Computed values

Task: estimate the BEEF-vdW result for an Au substitutional on Co in NpCo₂ (Fd-3m) (1 in 16).
Answer: electronic density of states near the Fermi level (within about 0.4 eV) 2.434 states/eV per atom, spin polarization ratio near the Fermi energy 9.75 %, total spin moment per cell 6.347 μB and highest spin moment of any atom 2.742 μB

Task: estimate the r2SCAN with HSE06 band edges result for Ag vacancy in Ag3Cu3P2S8 (P1) (site 1a at 0 0 0).
Answer: (0/-1) thermodynamic transition level above the valence band edge 0.13 eV and (0/-1) thermodynamic transition level below the conduction band edge 2.20 eV

Q: What does r2SCAN with HSE06 band edges give for a vacancy on the S sublattice in CaAgScS₃ (P2₁/m) (site 2e at 0.69 0.25 0.96) (remark: further charges may be stable; From another starting structure this defect rearranged the whole cell, so a lower form exists, its energies are upper limits, and its levels may be wrong)?
A: The (+2/0) thermodynamic transition level above the valence band edge is 0.23 eV and the (+2/0) thermodynamic transition level below the conduction band edge is 1.32 eV.

Q: What does r2SCAN+rVV10 give for the 119Sn Mössbauer spectrum of Cs2TlSn2Br7 (I4/mmm)?
A: The Sn isomer shift δ (vs. CaSnO₃ or SnO₂) is 4.06 mm/s, the Sn quadrupole splitting is 0.05 mm/s, the electric field gradient Vzz at Sn is -0.60 ×10²¹ V/m² and the asymmetry parameter of the electric field gradient at Sn is 0.00.

Task: estimate the LDA result for AgRh₃Ni₃Pt₂ (Cm) (remark: doubtful: it includes the strain energy of another functional's geometry).
Answer: excess enthalpy over a mechanical mixture of Fmm2 AgRh₃Pt₅ and Fmm2 AgRh₃Ni₅ -6.056 meV per atom

Q: What does r2SCAN give for Ba₂SrPd₂ (P4/mbm)?
A: The stiffness matrix element C11 is 44.7 GPa, the stiffness matrix element C12 is 21.5 GPa, the stiffness matrix element C13 is 22.8 GPa, the stiffness matrix element C33 is 45.3 GPa, the stiffness matrix element C44 is 19.4 GPa and the stiffness matrix element C66 is 17.0 GPa.

Q: What does r2SCAN+rVV10 with HSE06 band edges give for a tetragonal CuInS₂ (110)/tetragonal BaTiO₃ (110) junction?
A: The VBM of CuInS₂ relative to BaTiO₃ is 2.37 eV and the CBM of CuInS₂ relative to BaTiO₃ is 0.271 eV.

Q: What does r2SCAN give for NbSb₂ (niobium diantimonide) (C2/m)?
A: The rigidity modulus is 74.4 GPa, the Young's modulus E is 180 GPa, the Poisson coefficient is 0.21, the ρ is 8.13 g cm⁻³, the bulk modulus B is 102 GPa and the elastic anisotropy index Aᵁ is 0.38.
As measured, it has a density of 8.22 g/cm³ (monoclinic).

Q: What does r2SCAN give for Ta₆W (C2/m)?
A: The compression modulus is 214 GPa.

Task: estimate the r2SCAN with HSE06 band edges result for W3Tl on amorphous SiO2 (remark: a learned potential made the glass; doubtful).
Answer: Schottky barrier Φp 5.133 eV

Q: What does r2SCAN with HSE06 band edges give for a Li substitutional on Zn in BaLa₂ZnS₅ (I4/mcm)?
A: The emission FWHM at room temperature for electron capture in charge state 0 is 0.44 eV.

Q: What does r2SCAN+U give for TiV₂O₄ (Fd-3m)?
A: The formation energy relative to the convex hull is 0.0 meV per atom and the ρ is 4.59 g cm⁻³.

Task: estimate the r2SCAN result for Hf₃NiPd₃As₄ (Pm).
Answer: stiffness matrix element C46 0.7 GPa

Task: estimate the r2SCAN result for IrPt₂Cu (R-3m).
Answer: electric field gradient Vzz at Cu -2.48 ×10²¹ V/m², asymmetry parameter of the electric field gradient at Cu 0.00, Cu NQCC (absolute value) 13.2 MHz and Cu NQR frequency ν_NQR (highest line) 6.60 MHz

Task: estimate the HSE06 with spin–orbit coupling result for mobile electrons in LiMg(NH₃)₂(BH₄)₃ (P6₃/m).
Answer: maximum power factor divided by relaxation time at room temperature with a Seebeck coefficient magnitude of at least 100 μV/K 3.5 ×10¹⁰ W/(m K² s)

Q: What does r2SCAN give for glassy Ni₅₄Ti₂₇Zr₁₉ (at.%) (remark: a learned potential made the glass; this method failed its lab check)?
A: The thermal conductivity at 100 K is 1.85 W/m-K, the thermal conductivity at 150 K is 2.61 W/m-K, the thermal conductivity at 200 K is 3.32 W/m-K, the thermal conductivity at 250 K is 4.01 W/m-K, the thermal conductivity at 400 K is 6.06 W/m-K and the thermal conductivity at 500 K is 7.43 W/m-K.

Task: estimate the r2SCAN result for Ba₂PtSi₃ (Fmmm).
Answer: optical dielectric constant (real part, 633 nm) 1.9 and dielectric loss factor ε″ at 633 nm wavelength 6.5

Task: estimate the r2SCAN result for OsSbTe (P21/c).
Answer: dimensionless Fröhlich coupling strength for electrons 0.497, conduction-band polaron binding energy 13 meV, e⁻ polaron eff. mass 1.3 mₑ, hole Fröhlich parameter αh 0.636, hole-polaron binding energy Eb 17 meV and polaron-renormalised hole mass 1.8 mₑ

Task: estimate the PBEsol result for Ir₃Rh (Pm-3m).
Answer: cell volume per atom 13.9 Å³ per atom

Task: estimate the r2SCAN result for Y2PdSn (Amm2).
Answer: electric field gradient Vzz at Pd 10.2 ×10²¹ V/m², asymmetry parameter of the electric field gradient at Pd 0.15, Pd NQCC (absolute value) 163 MHz, Pd NQR frequency ν_NQR (highest line) 48.6 MHz, electric field gradient Vzz at Sn -2.00 ×10²¹ V/m² and asymmetry parameter of the electric field gradient at Sn 0.88

Task: estimate the r2SCAN result for Zr₃Al₄C₆ (R-3m).
Answer: directionally averaged linear thermal expansion coefficient αL at 1000 K 7.9 ×10⁻⁶ K⁻¹ and directionally averaged linear thermal expansion coefficient αL at 1300 K 8.0 ×10⁻⁶ K⁻¹

Task: estimate the r2SCAN result for Ba2Sr3In5Sn (P-6m2).
Answer: cell volume per atom 34.2 Å³ per atom

Task: estimate the r2SCAN result for TiSn₃O₈ (Immm).
Answer: gravimetric heat capacity (T = 300 K) 0.421 J/g·K

Task: estimate the HSE06 result for an I substitutional on Se in BiRhSe (P2₁3) (remark: further charges may be stable).
Answer: (+1/0) thermodynamic transition level above the valence band edge 0.68 eV and (+1/0) thermodynamic transition level below the conduction band edge 0.02 eV

Q: What does HSE06 give for a random solid solution of Al₀.₉₆₉B₀.₀₃₁As (F-43m)?
A: The separation between the VBM and the conduction-band edge close to wave vector (0.78, 0, 0) is 2.32 eV.

Q: What does r2SCAN give for a random solid solution of Zn₀.₈₇₅Mg₀.₁₂₅GeO₃ (R-3)?
A: The cell volume per atom is 9.8 Å³ per atom.

Q: What does r2SCAN+rVV10 with HSE06 band edges give for a vacancy on the Se sublattice in BiAsSe₃ (P2₁/m) (site 2e at 0.58 0.25 0.37) (remark: further charges may be stable; By its imaginary polar vibration the perfect crystal would distort at 0 K, and these numbers are for the undistorted form)?
A: The (+2/0) thermodynamic transition level above the valence band edge is 0.45 eV and the (+2/0) thermodynamic transition level below the conduction band edge is 0.29 eV.

Q: What does HSE03 give for Ni2MoGe3 (Pmc21)?
A: The electronic density of states near the Fermi level (within about 0.4 eV) is 0.226 states/eV per atom.

Task: estimate the r2SCAN result for BeCN₂ (I-42d) (at 6 GPa).
Answer: cell volume per atom 8.9 Å³ per atom

Q: What does r2SCAN+U give for BaMn(SO₄)₂ (R-3) (at 300 K)?
A: The third- to second-order force ratio F3/F2 in percent at classical thermal displacements is 13, the Γ_4ph as a percentage of Γ_total for heat-carrying phonons is 13 and the Wigner coherence term as a percentage of total κL is 13.

Q: What does PBEsol give for AlB₃As₄ (R3m)?
A: The electronic density of states near the Fermi level (within about 0.4 eV) is 0.098 states/eV per atom.

Q: What does r2SCAN+rVV10 with HSE06 band edges give for a hexagonal CdSe (11-20)/monoclinic BiVO₄ (010) junction?
A: The VBM of CdSe relative to BiVO₄ is 1.38 eV.